We ran r2SCAN+U on CaMn(PO4)2 in C2/m and found that its magnetic moment per formula unit is 0.00 μB.
When CaCoSi in P4/nmm is calculated with r2SCAN+rVV10, the magnetic moment per formula unit is 0.00 μB.
We ran DFT-PBE on NaHg2O2I in P6222 and found that its magnetic moment per formula unit is 0.00 μB.
We ran r2SCAN+D4 on IrAsS in R3m and found that its magnetic moment per formula unit is 0.00 μB.
We ran DFT-r2SCAN on Hf3W2MoB4 in Amm2 and found that its magnetic moment per formula unit is 0.00 μB.
When MnFePt6 in P4/mmm is calculated with DFT-PBEsol, the magnetic moment per formula unit is 8.65 μB.
We ran DFT-r2SCAN on LiInPb2 in P4/mmm and found that its magnetic moment per formula unit is 0.00 μB.
When CoNi7 in P-6m2 is calculated with DFT-PBEsol, the magnetic moment per formula unit is 6.1 μB.